Calculated properties

Fe₁₀O₁₁ (P1̄) by r²SCAN+U (remark: without LO-TO splitting) => highest optical phonon frequency at Γ 536 cm^-1
γ-cuprous iodide (F4̄3m), (331) surface plane by r²SCAN+rVV10 => surface energy σ 0.30 J m-2